formula & space group & system & method & result \\
\hline
CsKH$_2$I$_4$ & I422, tetragonal & at 1.5 GPa & PBEsol & lowest q = 0 optical phonon frequency ν$_{opt}$ (minus sign if imaginary) 11.64 1/cm \\
YCrTeO$_6$ & P-31c, trigonal & - & r2SCAN with spin–orbit coupling & orbital moment of Cr with magnetisation in the [−0.02 0 1] direction -0.026 Bohr magnetons; orbital moment of Cr with magnetisation in the [1 0 0.01] direction -0.025 Bohr magnetons \\
TaV3C4 & Pm-3m & - & HSE06 & E$_f$ -0.54 eV/atom \\
Ca2CrMoO6 & P21/c & - & r2SCAN+U & modulus of the chromium nuclear quadrupole coupling e²Qq/h 12.0 MHz; highest nuclear quadrupole resonance frequency of chromium 6.01 MHz; electric field gradient V$_{zz}$ at Mo 10.9 ×10²¹ V/m²; quadrupole asymmetry parameter for molybdenum 0.10; modulus of the molybdenum nuclear quadrupole coupling e²Qq/h 5.78 MHz; highest nuclear quadrupole resonance frequency of molybdenum 1.73 MHz \\